KCrCl3 [Pm-3m] | GGA-PBEsol (remark: another spin order may be lower) | net moment per formula unit: 4.0 μB
AlMgCa [Imma] | r2SCAN+rVV10 | total spin moment: 0.00 μB/formula unit
Al<sub>2</sub>FeTe [P4/nmm] | r²SCAN (remark: the magnetic order is undecided) | magnetic moment: 0.00 μB per formula unit
Ir<sub>5</sub>Ca<sub>2</sub>B<sub>4</sub> [Fmmm] | GGA-PBE | net moment per formula unit: 0.00 μB
Sn<sub>2</sub>Cr<sub>3</sub>Mn<sub>3</sub>O<sub>16</sub> [Cm] | r2SCAN+U | magnetic moment: 15.00 μB/formula unit
VCoRhIr [Pmmm] | r²SCAN | net magnetic moment: 0.00 μB per formula unit
ZnAu<sub>14</sub>Cr [Amm2] | r²SCAN | total spin moment: 4.36 μB/formula unit
Ga<sub>3</sub>SrGe [I4mm] | GGA-PBEsol | net moment per formula unit: 0.00 μB
AlY<sub>3</sub>N<sub>4</sub> [Cmc2<sub>1</sub>] | r²SCAN | net magnetic moment per f.u.: 0.00 μ_B
L10 AlMn | DFT-LDA (remark: other calculations of this phase find no net moment) | total spin moment per formula unit: 2.14 μB
MoTl<sub>2</sub>SiF<sub>6</sub> [Fm-3m] | HSE | total spin moment: 0.00 μB per formula unit
Be<sub>3</sub>CaO<sub>4</sub> [Pca2<sub>1</sub>] | r²SCAN | total magnetic moment: 0.00 μB/formula unit
ZrSc<sub>3</sub>N [Cm] | r²SCAN (remark: the magnetic order is undecided) | net magnetic moment per f.u.: 0.97 μ_B
KCl<sub>3</sub> [P-3c1] | r2SCAN+rVV10 | total magnetic moment: 0.00 μB per formula unit
SnCs<sub>2</sub>TeS<sub>4</sub> [I4/mcm] | r2SCAN+rVV10 | net magnetic moment: 0.00 μB/formula unit
Ni<sub>2</sub>Nd<sub>2</sub>GeSi [P-6m2] | r²SCAN (remark: another spin order may be lower) | net moment per formula unit: 6.66 μB